DFT results

According to r2SCAN meta-GGA, Al2 B2 K1 Na1 O7 (C2, monoclinic) (window: 50 120) has a frequency of the most intense IR-active phonon from 50 to 120 cm⁻¹ of 99 cm⁻¹, an IR intensity of the strongest mode between 50 and 120 cm⁻¹ of 115 km/mol per formula unit, a volume-normalized sum of IR mode intensities from 50 to 120 cm⁻¹ of 0.98 km/mol per Å³, an IR intensity ratio I$_{max}$(50–120 cm⁻¹)/I$_{total}$(full spectrum) of 1 % and a maximum phonon frequency ω$_{max}$ at the Gamma point (no NAC) of 1297 cm⁻¹.